[r²SCAN+rVV10] monoclinic Au2Ba3As4 in No. 12: conventional cell volume (Z = 2) = 499.7 Å³, volume per atom = 27.76 Å³
[r²SCAN+D3(BJ)] orthorhombic TeSe3O8 in No. 40: conventional cell volume = 721.7 Å³, number of formula units Z = 4
[r²SCAN] tetragonal AlSrP in No. 129: conventional cell volume = 163.2 Å³, number of formula units Z = 2
[r²SCAN+rVV10] hexagonal HfAl2Se5 in No. 186: conventional cell volume (Z = 2) = 380.8 Å³, volume per atom = 23.80 Å³
[r²SCAN] Tl2Pb7 in P-31m: conventional cell volume = 278.6 Å³, number of formula units Z = 1, volume per atom = 30.96 Å³
[r²SCAN] trigonal Ag3MgY2 in No. 164: conventional cell volume (Z = 2) = 265.0 Å³
[GGA-PBEsol] beta-Ga2O3: conventional cell volume = 211.6 Å³, number of formula units Z = 4
[r²SCANh] triclinic OsSn4Ti15O40 in No. 2: conventional cell volume (Z = 1) = 641.4 Å³
[r²SCAN] tetragonal LuOF in No. 129: conventional cell volume (Z = 2) = 75.72 Å³
[PET-MAD-S 1.6 (machine-learned potential)] In3B2NP4 in R3m: conventional cell volume (hexagonal axes) = 527.7 Å³, number of atoms in the cell = 30
[GGA-PBE] CsTl4I5 in R-3m: conventional cell volume (hexagonal axes) = 1296 Å³, number of atoms in the cell = 30
[GFN1-xTB (tight binding)] orthorhombic Zr2SeS in No. 40: conventional cell volume = 678.2 Å³, number of formula units Z = 8, volume per atom = 21.19 Å³
[r²SCAN] Y2Pt3RhAl2 in P3m1: conventional cell volume = 147.5 Å³, number of formula units Z = 1
[r²SCAN] GdAu2Al in Fm-3m: conventional cell volume (16 atoms) = 319.7 Å³, volume per atom = 19.98 Å³
[rev-vdW-DF2] Sn4SSe3 in Pm: conventional cell volume = 213.5 Å³, number of atoms in the cell = 8, volume per atom = 26.68 Å³
[GGA-PBEsol] tetragonal Al2RuIr2MnZr2 in No. 115: conventional cell volume = 120.0 Å³, number of formula units Z = 1, volume per atom = 15.00 Å³
[GGA-PBEsol] Cu2ZnAlGa in Fmm2: conventional cell volume = 1146 Å³, number of atoms in the cell = 80
[r²SCAN] triclinic Mo7ZrBa24O48 in No. 1: conventional cell volume = 1308 Å³, number of atoms in the cell = 80
[r²SCAN] rhombohedral Sc2SbTe in No. 166: conventional cell volume (hexagonal axes, Z = 3) = 306.5 Å³, volume per atom = 25.54 Å³
[r²SCAN] rhombohedral Zr2H3S2 in No. 166: conventional cell volume (hexagonal axes, Z = 3) = 290.4 Å³
[GGA-PBEsol] Hf5BSn3 in P63/mcm: conventional cell volume = 346.6 Å³, number of atoms in the cell = 18
[PBE+D3(BJ)] rock-salt CaSe in Fm-3m: conventional cell volume = 202.1 Å³, number of formula units Z = 4
[r²SCAN] Ga5Al2P4As3 in R3m: conventional cell volume (hexagonal axes) = 897.2 Å³, number of atoms in the cell = 42
[r²SCAN] monoclinic NbFe2Mn6N9 in No. 12: conventional cell volume = 338.0 Å³, number of atoms in the cell = 36, volume per atom = 9.390 Å³
[r²SCAN] orthorhombic Pd2Li3H3 in No. 47: conventional cell volume = 250.6 Å³, number of formula units Z = 3
[r²SCAN] cubic Ru2TaMg in No. 225: conventional cell volume = 241.1 Å³, number of atoms in the cell = 16
[mBEEF] tetragonal Ag3Sc2 in No. 139: conventional cell volume = 193.0 Å³, number of formula units Z = 2
[r²SCAN] tetragonal ZnPd12Ti3 in No. 123: conventional cell volume (Z = 1) = 235.5 Å³, volume per atom = 14.72 Å³
[r²SCAN] orthorhombic ZnMg5Ca8 in No. 65: conventional cell volume = 903.7 Å³, number of formula units Z = 2
[MACE-MPA-0 (machine-learned potential)] trigonal Ca3SiS in No. 156: conventional cell volume = 145.7 Å³, number of atoms in the cell = 5
[HSE] A15 Mo3Ge: conventional cell volume = 118.5 Å³, number of formula units Z = 2, volume per atom = 14.81 Å³
[LDA] C15 Ir2Sr: conventional cell volume = 435.8 Å³, number of atoms in the cell = 24, volume per atom = 18.16 Å³